Compound; Symmetry; Functional; Result
Ti₄GaAsN₂; P6̄m2, no. 187; r²SCAN; "absolute value of the nuclear quadrupole coupling constant of arsenic 61.9 MHz; highest As NQR frequency 30.9 MHz; nitrogen electric field gradient (V_zz) -0.12 ×10²¹ V/m²; (V_xx − V_yy)/V_zz at the N site 0.00; absolute value of the nuclear quadrupole coupling constant of nitrogen 0.060 MHz; highest N NQR frequency 0.045 MHz"
BaLaPt2Zn2; P-3m1; r²SCAN; "absolute value of the nuclear quadrupole coupling constant of lanthanum 3.29 MHz; highest La NQR frequency 0.705 MHz; zinc electric field gradient (V_zz) 9.27 ×10²¹ V/m²; (V_xx − V_yy)/V_zz at the Zn site 0.00; absolute value of the nuclear quadrupole coupling constant of zinc 27.3 MHz; highest Zn NQR frequency 8.20 MHz"
Pd₃ZnIn₃; R3̄m, no. 166; r²SCAN; "absolute value of the nuclear quadrupole coupling constant of zinc 14.6 MHz; highest Zn NQR frequency 4.37 MHz; indium electric field gradient (V_zz) 13.7 ×10²¹ V/m²; (V_xx − V_yy)/V_zz at the In site 0.02; absolute value of the nuclear quadrupole coupling constant of indium 256 MHz; highest In NQR frequency 42.7 MHz"
ordered Zr₀.₇₅Ti₀.₂₅; P6₃/mmc, no. 194; r²SCAN; "absolute value of the nuclear quadrupole coupling constant of titanium 10.2 MHz; highest Ti NQR frequency 2.20 MHz"
ZrPdCuSi2; I-4m2; r²SCAN; "absolute value of the nuclear quadrupole coupling constant of palladium 14.4 MHz; highest Pd NQR frequency 4.31 MHz; copper electric field gradient (V_zz) 1.36 ×10²¹ V/m²; (V_xx − V_yy)/V_zz at the Cu site 0.00; absolute value of the nuclear quadrupole coupling constant of copper 7.22 MHz; highest Cu NQR frequency 3.61 MHz"
RbKSiTe₃; P1̄, no. 2; r2SCAN+rVV10; "absolute value of the nuclear quadrupole coupling constant of potassium 0.966 MHz; highest K NQR frequency 0.518 MHz; silicon electric field gradient (V_zz) 2.39 ×10²¹ V/m²; (V_xx − V_yy)/V_zz at the Si site 0.94"
Hf₃Co₂Zn₃; P6̄2m, no. 189; r²SCAN; "absolute value of the nuclear quadrupole coupling constant of cobalt 65.2 MHz; highest Co NQR frequency 14.0 MHz; zinc electric field gradient (V_zz) -4.61 ×10²¹ V/m²; (V_xx − V_yy)/V_zz at the Zn site 0.87; absolute value of the nuclear quadrupole coupling constant of zinc 13.6 MHz; highest Zn NQR frequency 3.67 MHz"
LiCe₂GaS₅; Cmc2₁, no. 36; r²SCAN; "absolute value of the nuclear quadrupole coupling constant of gallium 3.20 MHz; highest Ga NQR frequency 1.67 MHz"
LuNiSn4; Cmmm; r²SCAN; "absolute value of the nuclear quadrupole coupling constant of nickel 2.81 MHz; highest Ni NQR frequency 1.41 MHz"
Ba2Ag3In4Ga; P-4m2; r²SCAN; "absolute value of the nuclear quadrupole coupling constant of gallium 14.9 MHz; highest Ga NQR frequency 7.44 MHz"
Li₄NbO₄; I4/m, no. 87; r²SCAN; "absolute value of the nuclear quadrupole coupling constant of niobium 335 MHz; highest Nb NQR frequency 55.9 MHz; oxygen electric field gradient (V_zz) 4.41 ×10²¹ V/m²; (V_xx − V_yy)/V_zz at the O site 0.26; absolute value of the nuclear quadrupole coupling constant of oxygen 2.73 MHz; highest O NQR frequency 0.809 MHz"
ordered ScHf₀.₅Zr₀.₅N₂; P2/m, no. 10; r²SCAN; "absolute value of the nuclear quadrupole coupling constant of zirconium 1.93 MHz; highest Zr NQR frequency 0.566 MHz"
Ba₂LaNb₅O₁₅; P4/mbm, no. 127; r²SCAN; "absolute value of the nuclear quadrupole coupling constant of lanthanum 9.26 MHz; highest La NQR frequency 1.98 MHz"
NaBiIn₂Cl₆; P2₁/c, no. 14; r2SCAN+rVV10; "absolute value of the nuclear quadrupole coupling constant of bismuth 36.0 MHz; highest Bi NQR frequency 5.75 MHz; indium electric field gradient (V_zz) -0.98 ×10²¹ V/m²; (V_xx − V_yy)/V_zz at the In site 0.68; absolute value of the nuclear quadrupole coupling constant of indium 18.3 MHz; highest In NQR frequency 2.93 MHz"
LaY4Al; P4/mmm; r²SCAN; "absolute value of the nuclear quadrupole coupling constant of aluminum 4.39 MHz; highest Al NQR frequency 1.31 MHz"
Gd₂Bi₂O₇; Fd3̄m, no. 227; r²SCAN; "absolute value of the nuclear quadrupole coupling constant of bismuth 233 MHz; highest Bi NQR frequency 38.8 MHz"
CaPdPtSi2; I-4m2; r²SCAN; "absolute value of the nuclear quadrupole coupling constant of palladium 38.7 MHz; highest Pd NQR frequency 11.6 MHz; (V_xx − V_yy)/V_zz at the Si site 0.64"
ordered Cs₀.₅K₀.₅FeI₄; C2/m, no. 12; r2SCAN+U+rVV10; "absolute value of the nuclear quadrupole coupling constant of potassium 2.46 MHz; highest K NQR frequency 1.34 MHz; iron electric field gradient (V_zz) -1.32 ×10²¹ V/m²; (V_xx − V_yy)/V_zz at the Fe site 0.78"
BiMg30MnO32; P4/mmm; r2SCAN+U; "absolute value of the nuclear quadrupole coupling constant of manganese 16.8 MHz; highest Mn NQR frequency 5.03 MHz"
MnIn₂SnBr₆; P2₁/c, no. 14; r2SCAN+U+rVV10; "absolute value of the nuclear quadrupole coupling constant of indium 27.6 MHz; highest In NQR frequency 4.45 MHz; tin electric field gradient (V_zz) -1.47 ×10²¹ V/m²; (V_xx − V_yy)/V_zz at the Sn site 0.96"
CaNiIn5; P4/mmm; r²SCAN; "absolute value of the nuclear quadrupole coupling constant of nickel 3.26 MHz; highest Ni NQR frequency 1.63 MHz"
MnCr₂SbO₈; Cmmm, no. 65; r2SCAN+U; "absolute value of the nuclear quadrupole coupling constant of chromium 13.4 MHz; highest Cr NQR frequency 7.26 MHz; antimony electric field gradient (V_zz) 8.75 ×10²¹ V/m²; (V_xx − V_yy)/V_zz at the Sb site 0.48; absolute value of the nuclear quadrupole coupling constant of antimony 115 MHz; highest Sb NQR frequency 33.1 MHz"
Sr₂AlSbSe₅; Cmc2₁, no. 36; r2SCAN+rVV10; "absolute value of the nuclear quadrupole coupling constant of antimony 149 MHz; highest Sb NQR frequency 44.5 MHz"
ordered BeGeAs₀.₅P₁.₅; C2, no. 5; r²SCAN; "absolute value of the nuclear quadrupole coupling constant of germanium 2.18 MHz; highest Ge NQR frequency 0.347 MHz; arsenic electric field gradient (V_zz) -21.5 ×10²¹ V/m²; (V_xx − V_yy)/V_zz at the As site 0.60; absolute value of the nuclear quadrupole coupling constant of arsenic 161 MHz; highest As NQR frequency 85.5 MHz"
TaNiB; Pnma, no. 62; r²SCAN; "absolute value of the nuclear quadrupole coupling constant of nickel 10.6 MHz; highest Ni NQR frequency 5.31 MHz; boron electric field gradient (V_zz) 0.51 ×10²¹ V/m²; (V_xx − V_yy)/V_zz at the B site 0.46; absolute value of the nuclear quadrupole coupling constant of boron 0.499 MHz; highest B NQR frequency 0.258 MHz"
Sr6ZnTc2O12; C2/m; r²SCAN; "absolute value of the nuclear quadrupole coupling constant of technetium 10.3 MHz; highest Tc NQR frequency 1.57 MHz"
LaMgNiAl; Amm2; r²SCAN; "absolute value of the nuclear quadrupole coupling constant of aluminum 4.22 MHz; highest Al NQR frequency 1.21 MHz"
HfNi₂Pd; P4/mmm, no. 123; r²SCAN; "absolute value of the nuclear quadrupole coupling constant of nickel 15.0 MHz; highest Ni NQR frequency 7.98 MHz; palladium electric field gradient (V_zz) -7.46 ×10²¹ V/m²; (V_xx − V_yy)/V_zz at the Pd site 0.00; absolute value of the nuclear quadrupole coupling constant of palladium 119 MHz; highest Pd NQR frequency 35.7 MHz"
BaMgBiSb; I4/mmm, no. 139; r2SCAN+rVV10; "absolute value of the nuclear quadrupole coupling constant of magnesium 0.566 MHz; highest Mg NQR frequency 0.170 MHz; bismuth electric field gradient (V_zz) -121 ×10²¹ V/m²; absolute value of the nuclear quadrupole coupling constant of bismuth 1234 MHz; highest Bi NQR frequency 204 MHz"
Ba2Pd2In3; C2/m; r²SCAN; "absolute value of the nuclear quadrupole coupling constant of palladium 126 MHz; highest Pd NQR frequency 37.0 MHz"
Ta₂Pt₉Al; P4/mmm, no. 123; r²SCAN; "absolute value of the nuclear quadrupole coupling constant of aluminum 1.11 MHz; highest Al NQR frequency 0.332 MHz"
LuPd5As; P4/mmm; r²SCAN; "absolute value of the nuclear quadrupole coupling constant of arsenic 23.1 MHz; highest As NQR frequency 11.5 MHz"